Calculated properties

Compound & Symmetry & Theory & Remark & Result \\
\hline
PdAu5In2 & Pmm2 & PBEsol & - & cell volume (8 atoms) 139.6 Å³ \\
Mo2 Re1 S4 Se2 & Cm & r2SCAN+D3(BJ) & - & cell volume (18 atoms) 338.0 Å³ \\
N8 Si3 Sn3 & Pm & r2SCAN & - & cell volume 185.7 Å³; number of formula units Z 1 \\
Al1 In1 Si2 Sr2 Zn4 & C2 & PET-MAD-S 1.6 (machine-learned potential) & - & cell volume (20 atoms) 406.8 Å³ \\
Al1 Au3 Ni1 Pd3 & C222 & EAM (force field) & doubtful: it relaxed to a cell whose proportions differ from the given one's by over 8% & cell volume (32 atoms) 493.4 Å³ \\
B2 PdBe & Pm3̄m & PET-OMAD-S (machine-learned potential) & - & cell volume (Z = 1) 21.91 Å³; volume per atom 10.96 Å³ \\
Al1 Rh1 Zr1 & P6̄2m & PBEsol & - & cell volume 151.6 Å³; number of formula units Z 3 \\
Ag3 Ga4 & I4/mmm & PET-OMAD-S (machine-learned potential) & - & cell volume (Z = 2) 237.9 Å³; volume per atom 17.00 Å³ \\
Cl1 Cs2 H3 Pd1 & Amm2 & r2SCAN & - & cell volume 350.4 Å³; number of atoms in the cell 14; volume per atom 25.03 Å³ \\
As2 S1 Se2 & C2/m & r2SCAN+D3(BJ) & - & cell volume (Z = 4) 472.8 Å³ \\
Ta1 Ti1 & P2₁/m & r2SCAN & - & cell volume (12 atoms) 211.4 Å³; volume per atom 17.62 Å³ \\
Ga2Ge2O7 & C2/c & PBE & - & cell volume 554.1 Å³; number of formula units Z 4; volume per atom 12.59 Å³ \\